First-principles data

r2SCAN gives Sc2FeSiGe (space group C2/m, No. 12) a conventional cell volume of 328.9 Å³, a number of atoms in the cell of 20 and a volume per atom of 16.44 Å³.
PET-OMat-S (machine-learned potential) predicts that SrVAlS4 (space group P4/nbm, No. 125) has a conventional cell volume (Z = 2) of 343.1 Å³ and a volume per atom of 24.51 Å³.
r2SCAN predicts that ZnGe2Cl6 (space group P-31m, No. 162) has a conventional cell volume of 230.3 Å³, a number of atoms in the cell of 9 and a volume per atom of 25.59 Å³.
r2SCAN predicts that η-Nb3Cr3C has a conventional cell volume (112 atoms) of 1520 Å³.
r²SCAN+SOC predicts that Pd2Cd5Au (space group Cmmm, No. 65) has a conventional cell volume of 289.7 Å³, a number of formula units Z of 2 and a volume per atom of 18.11 Å³.
PBE gives ZnCdSe2 (space group P3m1) a conventional cell volume of 211.9 Å³ and a number of formula units Z of 2.
r2SCAN gives Mg2ZnAl (space group Cm) a conventional cell volume of 148.2 Å³ and a number of atoms in the cell of 8.
r2SCAN gives CaFe2O4-type magnesium aluminate a conventional cell volume of 239.4 Å³, a number of formula units Z of 4 and a volume per atom of 8.550 Å³.